Calculated properties

Calculations on CoSe5 in No. 10 with r2SCAN yield a reflectance (λ = 450 nm) of 51 %, a reflectance (λ = 550 nm) of 51 %, a reflectance (λ = 633 nm) of 51 % and a reflectance (λ = 650 nm) of 51 %.